{"compound": "tricobalt tetrasulfide", "space_group": "C2/m, monoclinic", "method": "HSE06", "sizes of the largest moments within atomic spheres (Co) [μB]": 1.01}
{"compound": "Cs2RbRuCl6", "space_group": "Fm-3m", "method": "HSE06", "sizes of the largest moments within atomic spheres (Ru) [μB]": 0.76}
{"compound": "Cs3AgMg2Br9", "space_group": "P-3m1", "method": "HSE06", "sizes of the largest moments within atomic spheres (Ag) [μB]": 0.25}
{"compound": "CoLi2O8W2", "space_group": "P-1, triclinic", "method": "HSE06", "sizes of the largest moments within atomic spheres (Co) [μB]": 2.62}
{"compound": "A-site-ordered perovskite Cu3LaMn4O12", "method": "HSE06", "sizes of the largest moments within atomic spheres (Mn) [μB]": 2.93, "sizes of the largest moments within atomic spheres (Cu) [μB]": 0.73}
{"compound": "F4LiZn", "space_group": "P2_1/c, monoclinic", "method": "HSE06", "sizes of the largest moments within atomic spheres (Zn) [μB]": 0.31, "sizes of the largest moments within atomic spheres (F) [μB]": 0.21}
{"compound": "RbK2CeCl6", "space_group": "P21/c", "method": "HSE06", "sizes of the largest moments within atomic spheres (Ce) [μB]": 0.98}
{"compound": "NaCeTi2O6", "space_group": "Pmn21", "method": "HSE06", "sizes of the largest moments within atomic spheres (Ce) [μB]": 0.92}